Calculated properties

formula  symmetry  method  Im ε_inter at ħω = 0.5 eV  Im ε_inter at ħω = 0.75 eV  Im ε_inter at ħω = 1 eV  Im ε_inter at ħω = 1.25 eV  Im ε_inter at ħω = 1.5 eV  Im ε_inter at ħω = 2 eV
CaMnAs2  P4/nmm  DFT (r2SCAN)  2.5  16  5.7  5.5  4.9  8.0